GGA-PBEsol run on orthorhombic zinc germanium dinitride in No. 33 finished: conventional cell volume (Z = 4) = 181.2 Å³
MS0 run on Pb₄SbAsBr₂ in No. 119 finished: cell volume V = 519.7 Å³, number of atoms in the cell = 16, volume per atom = 32.48 Å³
HSE run on Cs₂ScBr₅ in No. 123 finished: unit cell volume = 337.4 Å³, number of formula units Z = 1
r²SCAN run on Hf₅ZrP₂As₂ in No. 38 finished: cell volume V = 391.1 Å³, number of atoms in the cell = 20
r²SCAN run on Nd₆Ti₈O₂₅ in No. 15 finished: unit cell volume = 1967 Å³, number of atoms in the cell = 156, volume per atom = 12.61 Å³
WC run on Li3Ag in P63/mmc finished: volume of the conventional unit cell (8 atoms) = 130.8 Å³
LDA run on LiHTe in No. 26 finished: cell volume V = 253.3 Å³, number of atoms in the cell = 12
GGA-PBE run on Lu5Sc2Ir2S2 in Imm2 finished: unit cell volume (22 atoms) = 473.4 Å³, volume per atom = 21.52 Å³
MACE-MPA-0 (machine-learned potential) run on CuNb3O8 in C2/c finished: unit-cell volume = 586.0 Å³, number of formula units Z = 4, volume per atom = 12.21 Å³
r²SCAN run on VSi₁₉CN₂₉H₁₀ in No. 1 finished: volume of the conventional unit cell = 609.6 Å³, number of formula units Z = 1, volume per atom = 10.16 Å³
r²SCAN run on Rb₂Au₃Sn₂ in No. 14 finished: volume of the conventional unit cell (Z = 2) = 477.8 Å³
r²SCAN run on Fe₆InGaB in No. 174 finished: volume of the conventional unit cell (Z = 1) = 112.5 Å³
r²SCAN run on CsKMgPb in No. 129 finished: unit-cell volume = 407.0 Å³, number of atoms in the cell = 8, volume per atom = 50.87 Å³
PET-OMat-S (machine-learned potential) run on TaWCN in P4/mmm finished: unit cell volume (Z = 1) = 42.96 Å³
GGA-PBE run on Pb₂Si₄CGe₅ in No. 156 finished: unit-cell volume = 269.8 Å³, number of atoms in the cell = 12
r²SCAN run on Ba₁₁(CN₂)₂N₆ in No. 136 finished: unit cell volume (Z = 2) = 1087 Å³